| compound | symmetry | theory | result |
|---|---|---|---|
| MnN | No. 139 | BEEF-vdW | volume of the conventional unit cell (4 atoms) 36.38 Å³; volume per atom 9.095 Å³ |
| Li2LaPd2 | No. 69 | hybrid DFT (HSE06) | unit cell volume 394.4 Å³; number of formula units Z 4 |
| Sn2ZrTiO6 | No. 123 | MACE-MPA-0 (machine-learned potential) | volume of the unit cell 136.2 Å³; number of atoms in the cell 10 |
| Ag | Fm-3m | PW91 | unit-cell volume (4 atoms) 71.11 Å³ |
| Pt4Cu3Al | No. 229 | DFT (r2SCAN) | cell volume 216.5 Å³; number of formula units Z 2 |
| L12 ScPt3 | Pm-3m | r2SCANh | unit-cell volume (Z = 1) 62.52 Å³ |
| HfFeCu2 | No. 1 | DFT (r2SCAN) | unit cell volume (Z = 15) 826.2 Å³ |
| Cd3BeN2O | P4/mmm | MS1 | unit cell volume 92.83 Å³; number of atoms in the cell 7; volume per atom 13.26 Å³ |
| Mo3Rh | No. 225 | DFT (PBEsol) | cell volume V (Z = 4) 239.9 Å³; volume per atom 14.99 Å³ |
| Ag3Pd3Sn2 | No. 160 | DFT (r2SCAN) | unit-cell volume (hexagonal axes) 413.7 Å³; number of formula units Z 3 |
| TiS5 | Cmcm | HSE06+D3(BJ) | conventional cell volume 455.5 Å³; number of formula units Z 4; volume per atom 18.98 Å³ |
| NdNiC2 | No. 38 | DFT (r2SCAN) | unit cell volume 105.8 Å³; number of formula units Z 2; volume per atom 13.22 Å³ |